r²SCAN run on AgPtMg4Ge2 (P-6m2) finished: calculated density = 6.107 g/cm3, mean nearest-neighbour distance = 2.686 Å, a-axis length = 4.436 Å, lattice parameter c = 8.704 Å, average of the 11 shortest interatomic distances from the Ag site = 2.860 Å
r²SCAN run on OsAc3 (R-3c) finished: calculated density = 8.92 g/cm3, energy above the convex hull of competing phases = 13 meV per atom, cohesion energy = 4.74 eV/atom, density of states at the Fermi level = 0.53 per eV per atom
r2SCAN+rVV10 run on WS4 (P-1) finished: calculated density = 4.71 g/cm3, energy above the convex hull of competing phases = 10 meV per atom, cohesion energy = 4.68 eV/atom
r²SCAN run on V3Cr2Rh (P4/mmm) finished: calculated density = 7.66 g/cm3
r²SCAN run on LaSbO (C2/m) (remark: elastically unstable) finished: calculated density = 6.43 g/cm3
r²SCAN run on BiCo2Zr2Sb (P-4m2), superlattice with a 2 + 2 repeat finished: calculated density = 9.123 g/cm3, mean nearest-neighbour distance = 2.640 Å, a-axis length = 4.330 Å, lattice parameter c = 12.25 Å, mean interatomic distance between bismuth and its 4 nearest neighbouring atoms = 2.671 Å, mean interatomic distance between antimony and its 4 nearest neighbouring atoms = 2.634 Å
r²SCAN run on manganese trifluoride (Pm-3m) finished: calculated density = 3.321 g/cm3, mean nearest-neighbour distance = 1.913 Å, a-axis length = 3.825 Å, average of the 6 shortest interatomic distances from the Mn site = 1.913 Å; vs experiment: MnF3 (triclinic, distorted rhombohedral, P-1): density = 3.66 g/cm³ (powder, X-ray diffraction)
r²SCAN run on IrBi2CaO8 (Cmmm) finished: calculated density = 7.88 g/cm3